Calculated properties

Ca2IrCuAl4 (space group Amm2) was studied in r²SCAN, where its volume of the unit cell equals 312.2 Å³ and its number of atoms in the cell equals 16.

α-PbO was studied in optB88-vdW, where its unit cell volume equals 85.87 Å³ and its number of atoms in the cell equals 4.

Within r²SCAN, orthorhombic Ca5Pd6P6 (space group Pmma, no. 51) is found to have a unit cell volume (Z = 2) of 640.2 Å³.

Within r2SCAN+rVV10, TaSiSe (space group P4/nmm) is found to have a unit-cell volume of 110.6 Å³, a number of atoms in the cell of 6 and a volume per atom of 18.43 Å³.

Within PBEsol, orthorhombic HfGeO4 (space group Cmmm, no. 65) is found to have a unit cell volume of 130.8 Å³ and a number of formula units Z of 2.

monoclinic PbGeBr2Cl2 (space group Pm, no. 6) was studied in optB86b-vdW, where its volume of the conventional unit cell (Z = 1) equals 184.1 Å³ and its volume per atom equals 30.69 Å³.

monoclinic Na2ZnGeO4 (space group P2/m, no. 10) was studied in r²SCAN, where its volume of the conventional unit cell equals 82.72 Å³ and its number of atoms in the cell equals 8.

Sr4As2Te (space group Fd-3m) was studied in r2SCAN+rVV10, where its volume of the unit cell equals 2300 Å³ and its number of formula units Z equals 8.

monoclinic CrTaN2 (space group Cm, no. 8) was studied in PBEsol, where its unit-cell volume (Z = 2) equals 76.82 Å³ and its volume per atom equals 9.602 Å³.

Hf3VPd4Sn4 (space group P-43m) was studied in r²SCAN, where its cell volume equals 248.6 Å³ and its number of atoms in the cell equals 12.

orthorhombic La2Pt2SiGe3 (space group Amm2, no. 38) was studied in PBEsol, where its unit cell volume equals 325.0 Å³, its number of formula units Z equals 2 and its volume per atom equals 20.31 Å³.

Within r²SCAN, RuIr3 (space group P63/mmc) is found to have a cell volume (8 atoms) of 112.4 Å³.

Within LDA, tetragonal ordered Mg0.5Zn0.5O (space group P-4m2, no. 115) is found to have a conventional cell volume (8 atoms) of 91.91 Å³.

IrN2 (space group P21/c) was studied in r²SCAN, where its cell volume equals 111.0 Å³ and its number of atoms in the cell equals 12.

Within HISS, triclinic ordered Sn0.5Ge0.5Te0.75Se1.25 (space group P1, no. 1) is found to have a volume of the conventional unit cell of 383.2 Å³ and a number of atoms in the cell of 12.

Within vdW-DF2, CaTa4O11 (space group P6322) is found to have a unit cell volume (Z = 2) of 439.4 Å³.

Within PBEsol, tetragonal CaMgAu2Sn (space group I-4m2, no. 119) is found to have a volume of the unit cell of 225.7 Å³ and a number of atoms in the cell of 10.

tetragonal Ag6ZnGa (space group P4/mmm, no. 123) was studied in r²SCAN, where its unit cell volume equals 133.5 Å³, its number of atoms in the cell equals 8 and its volume per atom equals 16.69 Å³.

monoclinic ScAl2BN4 (space group Pm, no. 6) was studied in PBE, where its unit-cell volume (Z = 1) equals 82.63 Å³ and its volume per atom equals 10.33 Å³.

tetragonal HfTaN (space group P4/nmm, no. 129) was studied in r2SCAN+SOC, where its cell volume V (6 atoms) equals 84.46 Å³.

Within MACE-MPA-0 (machine-learned potential), orthorhombic HfZr2ZnO (space group Cmc21, no. 36) is found to have a volume of the unit cell (20 atoms) of 337.3 Å³ and a volume per atom of 16.87 Å³.

rhombohedral CdSe (space group R3m, no. 160) was studied in N12, where its volume of the unit cell (hexagonal axes) equals 683.7 Å³, its number of atoms in the cell equals 24 and its volume per atom equals 28.49 Å³.

Within optB88-vdW, tetragonal ScPd6Te (space group P4/mmm, no. 123) is found to have a unit cell volume (8 atoms) of 134.8 Å³ and a volume per atom of 16.85 Å³.

Within PET-OMAD-S (machine-learned potential), rhombohedral GaAlO3 (space group R3c, no. 161) is found to have a conventional cell volume (hexagonal axes, 30 atoms) of 273.4 Å³.

trigonal Cu6S5Te (space group P3m1, no. 156) was studied in PET-OMat-S (machine-learned potential), where its volume of the unit cell equals 224.5 Å³, its number of atoms in the cell equals 12 and its volume per atom equals 18.71 Å³.

monoclinic Er4OsBr4 (space group C2/c, no. 15) was studied in r²SCAN, where its unit cell volume (36 atoms) equals 1005 Å³.

Within r²SCAN, tetragonal MnPd14In (space group P4/mmm, no. 123) is found to have a unit cell volume (16 atoms) of 242.9 Å³.

hexagonal NaRh2NbO6 (space group P63/m, no. 176) was studied in r²SCAN, where its cell volume (Z = 6) equals 685.8 Å³.

Within r²SCAN, orthorhombic MgReN3 (space group Cmme, no. 67) is found to have a unit cell volume of 362.8 Å³ and a number of atoms in the cell of 20.

NiAs-type CoSb was studied in r²SCAN, where its unit cell volume equals 66.09 Å³ and its number of atoms in the cell equals 4.

Within r²SCAN, hexagonal IrAgZn4Si2 (space group P-6m2, no. 187) is found to have a unit-cell volume of 122.6 Å³ and a number of atoms in the cell of 8.

Within r2SCAN+rVV10, monoclinic Tl2MgSnCl6 (space group P21/c, no. 14) is found to have a unit-cell volume of 545.6 Å³ and a number of formula units Z of 2.